Simulation summary

According to r2SCAN+SOC, Al4 Ga1 N2 P3 (I-4m2) has a unit cell volume (Z = 2) of 315.1 Å³.
At the r²SCAN level, Br2 Cl2 Mg1 Tl2 (I4/mmm) shows a unit cell volume (Z = 2) of 411.6 Å³.
According to r2SCAN0, beta-HfB2O5 has a unit cell volume of 267.5 Å³ and a number of formula units Z of 4.
At the rev-vdW-DF2 level, In2 Se4 Sn1 (Cccm) shows a unit cell volume of 786.2 Å³ and a number of atoms in the cell of 28.
At the GGA-PBEsol level, BaSrCa2Nb4O12 (I4mm) shows a unit cell volume of 529.2 Å³ and a number of formula units Z of 2.
According to r²SCAN, Ir2AlB (Cmcm) has a unit cell volume of 195.4 Å³ and a number of atoms in the cell of 16.
According to PET-OMat-S (machine-learned potential), Al3 La3 N2 O6 (Cm) has a unit cell volume (28 atoms) of 429.8 Å³.
At the r²SCAN level, t-hafnium oxide shows a unit cell volume (6 atoms) of 65.57 Å³.
At the PBE+U level, K6TiMn2F18 (P-3m1) shows a unit cell volume of 485.7 Å³ and a number of formula units Z of 1.
At the GGA-PBEsol level, Hf6ZrC4N3 (R3m) shows a unit cell volume (hexagonal axes, 42 atoms) of 500.7 Å³ and a volume per atom of 11.92 Å³.
According to HSE, Ag1 Al3 As2 Te2 (P-4m2) has a unit cell volume (Z = 1) of 213.1 Å³ and a volume per atom of 26.64 Å³.
At the r²SCAN level, lead carbonate (PbCO3) (R3m) shows a unit cell volume (hexagonal axes, 15 atoms) of 192.9 Å³.